Computed values

Compound  Space group  Theory  Result
CoPt  Pm3̄m, #221  RPBE  cell volume V 28.01 Å³; number of formula units Z 1
CuCN (copper cyanide)  R3m, #160  DFT-HSE06  unit-cell volume (hexagonal axes, Z = 3) 207.4 Å³
ScAuO₂  R3̄m, #166  vdW-DF2  cell volume (hexagonal axes, 12 atoms) 180.0 Å³
BaSrTa₂O₆  P4/mmm, #123  DFT-r2SCAN  cell volume V 134.0 Å³; number of atoms in the cell 10
Ta₃N  C222₁, #20  DFT-r2SCAN  cell volume V 236.0 Å³; number of formula units Z 4
MnCoO2  P-3m1  DFT-PBEsol  conventional cell volume 34.82 Å³; number of formula units Z 1
Al₃NPAs  P3m1, #156  PET-OMAD-S (machine-learned potential)  unit cell volume 210.2 Å³; number of formula units Z 2
Ba2P2S6  P21/c  r2SCAN+rVV10  unit cell volume (20 atoms) 510.0 Å³; volume per atom 25.50 Å³
Ru₃CuAl₂  P3̄m1, #164  DFT-PBEsol  unit cell volume 77.67 Å³; number of atoms in the cell 6; volume per atom 12.95 Å³
Hf2TiN3  Immm  PET-MAD-S 1.6 (machine-learned potential)  unit cell volume (12 atoms) 132.1 Å³
NiAs-type chromium(II) telluride  P6₃/mmc, #194  DFT-PBEsol  cell volume 83.68 Å³; number of formula units Z 2
Sn₂GeSeTe₂  P3m1, #156  PET-OMat-S (machine-learned potential)  cell volume (Z = 1) 180.2 Å³
TaCrSi₃C₅  P3m1, #156  DFT-PBEsol  unit-cell volume (10 atoms) 111.3 Å³
Cs₂BaCaZnSe₄  Cm, #8  DFT-r2SCAN  unit cell volume 659.6 Å³; number of atoms in the cell 18
Sr₂Ir₄GaSn₃  P4̄m2, #115  DFT-r2SCAN  conventional cell volume (Z = 1) 214.8 Å³; volume per atom 21.48 Å³
Ni2In-type Cu₂In  -  AM05  conventional cell volume 88.26 Å³; number of atoms in the cell 6